DFT results

SevenNet-0 (machine-learned potential) gives tetragonal Rb3CsS2 (space group P-4m2, no. 115) a volume of the unit cell of 251.4 Å³ and a number of formula units Z of 1.